Simulation summary

With r²SCAN, we obtain for TlFrBr<sub>2</sub> (R-3m, No. 166) a volume of the unit cell (hexagonal axes) of 528.0 Å³ and a number of formula units Z of 3. Calculations on Cd<sub>2</sub>PbTe<sub>3</sub> (Cc, No. 9) with PET-OMat-S (machine-learned potential) (remark: doubtful: it relaxed to a cell whose proportions differ from the given one's by over 8%) yield a unit-cell volume of 963.1 Å³, a number of formula units Z of 4 and a volume per atom of 40.13 Å³. With MACE-MPA-0 (machine-learned potential), we obtain for HgZn<sub>2</sub>Co<sub>3</sub>Zr<sub>3</sub> (Amm2, No. 38) a cell volume V of 294.1 Å³ and a number of atoms in the cell of 18. Calculations on InHg<sub>2</sub>AgY<sub>4</sub> (R-3m, No. 166) with GGA-PBEsol yield a unit-cell volume (hexagonal axes, 24 atoms) of 588.4 Å³. With r2SCAN+rVV10, we obtain for NiLuAs (F-43m, No. 216) a cell volume of 208.9 Å³, a number of atoms in the cell of 12 and a volume per atom of 17.41 Å³. With r²SCAN, we obtain for Pb<sub>2</sub>Mg<sub>2</sub>S<sub>3</sub>Se (R3m, No. 160) a volume of the conventional unit cell (hexagonal axes) of 696.3 Å³ and a number of formula units Z of 3. Calculations on V<sub>3</sub>C (Pnma, No. 62) with r2SCAN+rVV10 yield a cell volume V (Z = 4) of 173.1 Å³ and a volume per atom of 10.82 Å³. Calculations on BiSr<sub>2</sub>SbO<sub>6</sub> (R3, No. 146) with MACE-MPA-0+D3(BJ) (machine-learned potential) yield a cell volume V (hexagonal axes) of 471.4 Å³ and a number of atoms in the cell of 30. With SevenNet-0 (machine-learned potential), we obtain for AlGa<sub>3</sub>Eu (I4mm, No. 107) a unit cell volume (Z = 2) of 211.0 Å³. With SevenNet-0 (machine-learned potential), we obtain for Sn<sub>2</sub>Pb<sub>3</sub>CdS<sub>6</sub> (Pm, No. 6) a unit-cell volume (Z = 1) of 309.1 Å³. With PBE+D3(BJ), we obtain for BiSb<sub>3</sub>Te<sub>6</sub> (C2/m, No. 12) a conventional cell volume (40 atoms) of 1278 Å³. With r2SCAN+U, we obtain for CrSO<sub>4</sub>F (C2/c, No. 15) a unit cell volume of 320.6 Å³, a number of atoms in the cell of 28 and a volume per atom of 11.45 Å³. Calculations on Cu<sub>3</sub>Sr<sub>6</sub>N<sub>5</sub> (P4<sub>2</sub>mc, No. 105) with r²SCAN yield a unit cell volume of 545.7 Å³ and a number of formula units Z of 2. Calculations on copper(II) nitrate (C2/c, No. 15) with r²SCAN yield a unit-cell volume of 541.1 Å³, a number of formula units Z of 4 and a volume per atom of 15.03 Å³. Calculations on Zn<sub>2</sub>P<sub>2</sub>SeS<sub>5</sub> (C2/m, No. 12) with HSE06+D3 yield a conventional cell volume of 779.6 Å³ and a number of formula units Z of 4. With GGA-PBEsol, we obtain for RbKP6 (P4/mcc) a conventional cell volume of 486.5 Å³ and a number of formula units Z of 2.